crystal & system & method & remark & result \\
\hline
H as an interstitial at the interface of Si on Si0.75Ge0.25(001) & 0.83×10¹⁴ per cm² & r²SCAN & the alloy is an ordered stand-in & dopant energy at the interface relative to that in bulk Si$_{0.75}$Ge$_{0.25}$ -0.05 eV; E$_{seg}$ (from bulk Si) 0.00 eV \\
N in place of As at the interface of In0.5Al0.5As on In0.5Ga0.5As(001) & 1.44×10¹⁴ per cm² & HSE06 & - & dopant energy at the interface relative to that in bulk In$_{0.5}$Ga$_{0.5}$As -0.66 eV; dopant energy at the interface relative to that in bulk In$_{0.5}$Al$_{0.5}$As -0.01 eV; partitioning energy (bulk In$_{0.5}$Al$_{0.5}$As minus bulk In$_{0.5}$Ga$_{0.5}$As) -0.64 eV; change in band lineup (In$_{0.5}$Al$_{0.5}$As minus In$_{0.5}$Ga$_{0.5}$As) 0.02 eV \\